Computed values

Formula & Symmetry & Case & Theory & Result \\
\hline
Cd7MgTe8 & F-43m & temperature: 300 K & r2SCAN+rVV10 & cubic forces at classical thermal displacements percent of harmonic 24; four phonon percent of heat carrying phonons scattering 34 \\
wurtz-kesterite FeAg2SiS4 & - & temperature: 300 K & r²SCAN & cubic forces at classical thermal displacements percent of harmonic 21; four phonon percent of heat carrying phonons scattering 24; tunnelling percent of conductivity 23 \\
CsIn5S8 & C2/m & at 300 K & r²SCAN & cubic forces at classical thermal displacements percent of harmonic 19; four phonon percent of heat carrying phonons scattering 29; tunnelling percent of conductivity 36 \\
MnUO4 & Imma & at 300 K & r2SCAN+U & cubic forces at classical thermal displacements percent of harmonic 14; four phonon percent of heat carrying phonons scattering 7; tunnelling percent of conductivity 7 \\
Ti7Sr2O16 & R-3 & temperature: 300 K & r²SCAN & cubic forces at classical thermal displacements percent of harmonic 13; four phonon percent of heat carrying phonons scattering 14; tunnelling percent of conductivity 51 \\
CrVO4-type TiPO4 & - & temperature: 600 K & r2SCAN+U & cubic forces at classical thermal displacements percent of harmonic 18; four phonon percent of heat carrying phonons scattering 9; tunnelling percent of conductivity 6 \\
HoPO4 & I41/amd & at 600 K & r²SCAN & cubic forces at classical thermal displacements percent of harmonic 18; four phonon percent of heat carrying phonons scattering 10; tunnelling percent of conductivity 5 \\
RbInP2O7 & P21/c & at 300 K & r²SCAN & cubic forces at classical thermal displacements percent of harmonic 13 \\